First-principles data

BiSc4PTe2 (#10) by r2SCAN => E_above_hull 71 meV per atom, cohesive energy 4.58 eV atom⁻¹, N(E_F) 0.52 per eV per atom, band-structure Sommerfeld coefficient γ_band 9.84 mJ/(mol K²), density ρ 5.79 g/cm^3, SOC-corrected formation energy -1.283 eV atom⁻¹
RuPaP (#187) by r2SCAN => E_above_hull 11 meV per atom, cohesive energy 6.44 eV atom⁻¹, N(E_F) 0.48 per eV per atom, band-structure Sommerfeld coefficient γ_band 3.39 mJ/(mol K²), density ρ 11.19 g/cm^3, SOC-corrected formation energy -1.111 eV atom⁻¹
half-Heusler BiPdDy by r2SCAN => 50 K vibrational entropy 19.8 J/(mol K), 100 K vibrational entropy 54.9 J/(mol K), 200 K vibrational entropy 101.4 J/(mol K), 298 K vibrational entropy 130.2 J/(mol K), 600 K vibrational entropy 181.8 J/(mol K), 1000 K vibrational entropy 219.9 J/(mol K)
BiInAu2 (#59) by r2SCAN => E_above_hull 0.0 meV per atom, cohesive energy 3.04 eV atom⁻¹, N(E_F) 0.35 per eV per atom, band-structure Sommerfeld coefficient γ_band 3.28 mJ/(mol K²), density ρ 12.39 g/cm^3, SOC-corrected formation energy -0.150 eV atom⁻¹
Mg2BiO4 (#227) by r2SCAN, harmonic => vibrational entropy S_vib at 298 K (r2SCAN) 137.9 J/(mol K), highest zone-centre mode frequency from r²SCAN, neglecting LO–TO splitting 625 cm-1, max. imag. phonon freq. (r2SCAN, listed as negative, 0 if none) 0 cm-1, lowest zone-centre optical mode frequency calculated with r2SCAN (negative if imaginary) 97 cm-1, ⟨ω_ph⟩ (r2SCAN) 327 cm-1, r2SCAN ZPE 60.9 meV per atom
W2TiSiC4 (P3m1), +2% biaxial strain in the (0001) plane, other dimensions held by PBEsol+DMFT => electronic heat capacity coefficient 12.064 mJ/(mol K²)
Ni8Ca3LiO16 (#1) by r2SCAN, harmonic => r2SCAN first phonon gap ω_top/ω_bottom (no gap = 1) 1, r2SCAN ZPE 67.6 meV per atom, vibrational entropy S_vib at 298 K (r2SCAN) 462 J/(mol K), harmonic vibrational heat capacity per unit volume at 298 K calculated with r2SCAN 3.35 MJ/(m³·K)
PdNi3Ti2HfAs4 (#6) by r2SCAN => E_above_hull 27 meV per atom, cohesive energy 4.87 eV atom⁻¹, N(E_F) 0.18 per eV per atom, band-structure Sommerfeld coefficient γ_band 4.7 mJ/(mol K²), density ρ 8.39 g/cm^3, SOC-corrected formation energy -0.758 eV atom⁻¹
Cs2BeI5 (Cm) by r2SCAN+rVV10 => E_above_hull 77 meV per atom, cohesive energy 2.70 eV atom⁻¹, N(E_F) 0.07 per eV per atom, band-structure Sommerfeld coefficient γ_band 1.36 mJ/(mol K²), density ρ 4.11 g/cm^3, SOC-corrected formation energy -1.101 eV atom⁻¹
ZnNi2Ge (#123) by r2SCAN => E_above_hull 64 meV per atom, cohesive energy 3.86 eV atom⁻¹, N(E_F) 0.43 per eV per atom, band-structure Sommerfeld coefficient γ_band 4.04 mJ/(mol K²), density ρ 8.95 g/cm^3
Y2PdZn4Ga3 (P-4m2) by r2SCAN => E_above_hull 53 meV per atom, cohesive energy 3.21 eV atom⁻¹, N(E_F) 0.42 per eV per atom, band-structure Sommerfeld coefficient γ_band 9.9 mJ/(mol K²), density ρ 7.00 g/cm^3
Bi4Rh7S4 (#12) by r2SCAN => E_above_hull 8 meV per atom, cohesive energy 4.34 eV atom⁻¹, N(E_F) 0.51 per eV per atom, band-structure Sommerfeld coefficient γ_band 18.0 mJ/(mol K²), density ρ 9.69 g/cm^3, SOC-corrected formation energy -0.365 eV atom⁻¹